Calculated properties

formula & symmetry & functional & theoretical onset–gap separation (E$_{onset}$ − E$_{gap}$) [eV] & direct absorption onset at α = 10 μm⁻¹ [eV] & absorption coefficient at 589 nm from direct transitions [per μm] & ideal solar conversion efficiency of a 0.5 micron thick PV cell without phonon-assisted absorption [%] \\
\hline
orthorhombic Na$_{3}$TaSe$_{2}$S$_{2}$ & Fmm2, orthorhombic & r²SCAN+rVV10 shifted to the HSE06 gap & 0.04 & 3.11 & 0.00 & 8.3 \\